Computed values

[GGA-PBEsol] Bi1 S2 Sc3 Se4 (P21/m): unit cell volume (Z = 2) = 444.3 Å³
[r²SCAN+rVV10] Br8 Ca2 K1 Pu1 (P2/m): volume of the unit cell (12 atoms) = 411.5 Å³
[r²SCAN+rVV10] As4 Ge1 Sn2 (P-1): volume of the unit cell (28 atoms) = 745.4 Å³
[MACE-MPA-0 (machine-learned potential)] Co3 Nb1 Ru1 Ta1 (R3m): cell volume V (hexagonal axes, Z = 3) = 242.3 Å³
[GGA-PBEsol] Ge4 Nb1 Ti1 (F222): cell volume = 376.6 Å³, number of atoms in the cell = 24, volume per atom = 15.69 Å³
[PET-OMat-S (machine-learned potential)] Bi1 Ga1 In1 N1 (Pm): unit-cell volume = 180.2 Å³, number of atoms in the cell = 8
[rigid-ion Morse (force field)] anatase (TiO2): unit-cell volume (Z = 4) = 137.0 Å³
[r²SCAN+U] Fe1 K2 O4 Si1 (Pc): conventional cell volume (16 atoms) = 234.1 Å³
[r²SCAN] K3Mg2Mn4Zn6P9 (Cm): conventional cell volume = 986.4 Å³, number of atoms in the cell = 48, volume per atom = 20.55 Å³
[MS2] Al1 Mg1 Pt6 (P4/mmm): volume of the unit cell = 116.9 Å³, number of atoms in the cell = 8
[r²SCAN+rVV10] kesterite-type Cu2ZnSnSe4: volume of the unit cell (16 atoms) = 364.3 Å³, volume per atom = 22.77 Å³
[DFT-LDA] B2 Mg1 S2 Se2 (Cm): unit cell volume (14 atoms) = 247.2 Å³
[GGA-PBEsol] Cu1 In3 Rh2 (Cmmm): conventional cell volume (12 atoms) = 195.6 Å³
[HISS] CsYS2 (P63/mmc): unit cell volume (Z = 2) = 230.1 Å³
[r²SCAN] Br1 F2 K1 Pb1 (Cmcm): unit cell volume = 453.0 Å³, number of formula units Z = 4
[GGA-PBEsol] Pd1 Ti1 Zr1 (P4/nmm): unit cell volume (Z = 2) = 104.9 Å³